Ga4Ta2Zr (I4/mmm)
functional: r²SCAN
electric field gradient Vzz at Zr: 7.07 ×10²¹ V/m²
asymmetry parameter η of the Zr EFG tensor: 0.00
magnitude of e²qQ/h at the Zr site: 30.1 MHz
highest Zr NQR frequency: 9.02 MHz
electric field gradient Vzz at Ta: -26.6 ×10²¹ V/m²
asymmetry parameter η of the Ta EFG tensor: 0.00